formula  symmetry  case  functional  remark  result
thorium orthogermanate  I4₁/amd, no. 141  -  r²SCAN  without LO-TO splitting  highest zone-center phonon frequency 827 cm⁻¹
C1 N4 Si2  Aea2, no. 41  compare: mixture  LDA against the same mixture  -  energy in LDA above the mixture of its competing phases 70 meV per atom